Calculated properties

r2SCAN predicts that HfTa3Ni2 (Fmm2) has an interband part of Im ε(ω) at a photon energy of 0.5 eV of 77, an interband part of Im ε(ω) at a photon energy of 0.75 eV of 65, an interband part of Im ε(ω) at a photon energy of 1 eV of 50, an interband part of Im ε(ω) at a photon energy of 1.25 eV of 44, an interband part of Im ε(ω) at a photon energy of 1.5 eV of 35 and an interband part of Im ε(ω) at a photon energy of 2 eV of 25.